DFT results

r2SCAN meta-GGA run on PbTiF6 in R-3m finished: unit cell volume (hexagonal axes, 24 atoms) = 317.5 Å³
PET-OMat-S (machine-learned potential) run on PbGeSi3 in Imm2 finished: unit cell volume (20 atoms) = 493.7 Å³
GFN1-xTB (tight binding) run on GaAl3AsP2Sb in Amm2 finished: unit cell volume = 362.5 Å³, number of formula units Z = 2
TPSS run on D019 Ti3Ga in P63/mmc finished: unit cell volume = 127.2 Å³, number of atoms in the cell = 8
rVV10 run on Sn2S3Se in P-3m1 finished: unit cell volume = 293.6 Å³, number of atoms in the cell = 12
r2SCAN+D4 run on In7PAs6 in R3m finished: unit cell volume (hexagonal axes, 42 atoms) = 1168 Å³, volume per atom = 27.81 Å³
MACE-MPA-0 (machine-learned potential) run on Zn3CdSSe2Te in Ima2 finished: unit cell volume = 826.7 Å³, number of atoms in the cell = 32
r2SCAN meta-GGA run on KClO3 in P-4m2 finished: unit cell volume = 357.6 Å³, number of formula units Z = 4
r2SCAN meta-GGA run on CsNa4LiBi2 in P3m1 finished: unit cell volume = 285.1 Å³, number of atoms in the cell = 8, volume per atom = 35.63 Å³
DFT-LDA run on PbSr3S4 in P4/mmm finished: unit cell volume (Z = 1) = 204.5 Å³
r2SCAN+U run on Li4Cu3Cr3Te2O16 in P1 finished: unit cell volume (28 atoms) = 287.0 Å³
DFT (PBEsol) run on Fe2GeN4 in Fd-3m finished: unit cell volume = 511.2 Å³, number of formula units Z = 8
DFT-LDA run on Y2WMo in P4mm finished: unit cell volume = 85.99 Å³, number of atoms in the cell = 4
DFT (PBEsol) run on ZnGa3 in P4/mmm finished: unit cell volume = 66.99 Å³, number of formula units Z = 1
HSE06 hybrid DFT run on GeSn5C2 in P3m1 finished: unit cell volume (8 atoms) = 181.7 Å³
r2SCAN+U run on Y3ScO6 in R-3 finished: unit cell volume (hexagonal axes) = 846.0 Å³, number of formula units Z = 6